triclinic HfTeO₅ (P1̄) | r²SCAN+D3 | total magnetic moment per formula unit 0.00 μB
hexagonal Zr₅CoSb₃ (P6₃/mcm) | r²SCAN | magnetic moment per formula unit 0.00 μB
orthorhombic Er₂(CN₂)NBr (Cmmm) | r²SCAN+rVV10 (remark: 4f moments left out) | magnetic moment 0.00 μB per formula unit
monoclinic MnW₇Se₁₅Br (Cm) | r²SCAN+rVV10 (remark: the magnetic order is undecided) | total magnetic moment 2.00 μB/formula unit
Rb2Co2PdS4 (C2/m) | r²SCAN | total spin moment per formula unit 0.00 μB
orthorhombic MnIn₂Br₄ (Fddd) | r²SCAN+U+rVV10 | total spin moment per formula unit 0.00 μB
KHf2S4 (P21/m) | r²SCAN | magnetic moment 0.00 μB per formula unit
triclinic Na₂LiGe₃Se₂S₄ (P1̄) | HSE | magnetic moment 0.00 μB/formula unit
orthorhombic ErCuP₂ (Pnma) | r²SCAN (remark: 4f moments left out) | total spin moment 0.00 μB per formula unit
Sc5Re2C7 (Cmmm) | r²SCAN | total spin moment per formula unit 0.00 μB
Cu2FeAlO4 (P312) | GAM (remark: another spin order may be lower) | net moment 5.00 μB/formula unit
In3SnO6 (R-3) | r²SCAN | total magnetic moment 0.00 μB per formula unit